Calculated properties

With r2SCAN, we obtain for BaCaFeN2 [#12] (300 K) a lattice thermal conductivity within one 100 nm grain (a) of 4.3 W/(m K), a lattice thermal conductivity within one 100 nm grain (b) of 3.4 W/(m K) and a lattice thermal conductivity within one 100 nm grain (c) of 3.2 W/(m K).